Calculations on orthorhombic RbTiF₅ [Imma] with hybrid DFT (HSE06) yield a calculated band gap of 6.25 eV.
With r²SCAN with HSE06 band edges, we obtain for Ti_Ta in monoclinic InTa(PO₄)₂(SO₄) [Cc] (remark: further charges may be stable) a spectral width of the emission at T = 300 K (e⁻ capture, initial q = 0) of 0.79 eV.
Calculations on orthorhombic ThSeF₂ [Pmmn] with SevenNet-l3i5 (machine-learned potential) yield a Voigt–Reuss–Hill shear modulus of 30.27 GPa, an E_VRH of 83.20 GPa, a Hill-averaged Poisson ratio of 0.374, a polycrystalline longitudinal sound velocity of 4.279 km s⁻¹, a polycrystalline shear wave velocity of 1.918 km s⁻¹ and a Debye temperature from elastic constants of 247.6 K.
With r²SCAN+U, we obtain for orthorhombic Na₂NpCl₅ [Cmcm] a hull distance of 73 meV/atom and a ρ_calc of 3.02 g cm⁻³.
Calculations on a random solid solution of Cu₂Cd₀.₂₅Fe₀.₇₅GeSe₄ [I4̄2m] with DFT (r2SCAN) yield a mean absolute spin magnetic moment within Fe atomic spheres of 3.28 μB.
With r²SCAN with HSE06 band edges, we obtain for F_O in rhombohedral Ca₂Pt₃O₈ [R3̄m] (site 18h at 0.15 0.85 0.24, in equilibrium with the phases into which the crystal would decompose) a formation energy with the Fermi level at midgap of 2.27 eV.
With DFT (r2SCAN), we obtain for monoclinic ordered Cs₀.₅K₀.₅CdAs₀.₅P₀.₅ [C2/m] a hole conductivity effective mass (directional harmonic mean) of 0.097 mₑ, a highest zone-center phonon frequency of the computed cell of 284.2 cm⁻¹ and an alloy formation enthalpy from the P3̄m1 parent compounds CsKCd₂P₂ and CsKCd₂As₂ of 1.312 meV/atom.
Calculations on monoclinic C₁₀H₈CdCl₂N₂ [C2/c] with r²SCAN+rVV10 yield a rate of change of the band gap with pressure of -147 meV/GPa, a calculated band-gap deformation potential dE_g/d ln V of 2.09 eV, a calculated direct band gap deformation potential ∂Eg,dir/∂ln V of 2.46 eV and an inverse volume compressibility of 14.3 GPa.
With DFT (r2SCAN), we obtain for MgCu2-type PrOs₂ a ΔHf of -0.03 eV/atom.
Calculations on hexagonal Ba₄OI₆ [P6₃mc] with r²SCAN+rVV10 yield a square root of the per-axis mean-square displacement (MSD) of Ba at 298 K of 0.129 Å, a square root of the per-axis mean-square displacement (MSD) of O at 298 K of 0.120 Å and a square root of the per-axis mean-square displacement (MSD) of I at 298 K of 0.145 Å.
With r²SCAN+rVV10, we obtain for triclinic CsCdZn₃Ga₃Al₂Te₃Se₉ [P1] a ρ_calc of 5.03 g cm⁻³, a formation energy with respect to competing phases of 14 meV/atom and an E_coh of 3.36 eV/atom.
With r²SCAN+rVV10, we obtain for monoclinic ordered Sb₂Te₁.₅Se₁.₅ [Cm] a ΔHf of -0.21 eV/atom.
Calculations on tetragonal Hf₂Ni₂InBi [I4̄2d] with hybrid DFT (HSE06) yield a calculated band gap of 0.35 eV.
Calculations on cubic ZrPdNiGe [F4̄3m] with hybrid DFT (HSE06) yield a calculated band gap of 0.00 eV.
With r²SCAN+rVV10 shifted to the HSE06 gap, we obtain for γ-silver iodide an α at 589 nm (direct transitions only) of 0.00 per μm and a theoretical maximum power conversion efficiency of a 0.5 μm thick solar cell from direct absorption of 11.9 %.
With DFT (r2SCAN), we obtain for AgIO4 [I41/a] a zz component of the O electric-field-gradient tensor in its principal axis system of 19.2 ×10²¹ V/m², an O quadrupolar asymmetry parameter ηQ of 0.12, a magnitude of e²qQ/h at the O site of 11.9 MHz and a maximum oxygen nuclear quadrupole resonance (NQR) frequency of 3.55 MHz.